We ran DFT (PBE) on Ta3NbP4 (space group Pmm2) and found that its volume of the unit cell (8 atoms) is 127.9 Å³.